r2SCAN run on TlSeO₃ (P2₁/c) finished: average QTAIM atomic volume of Tl = 22.0 Å³, average QTAIM atomic volume of Se = 15.4 Å³, average QTAIM atomic volume of O = 15.0 Å³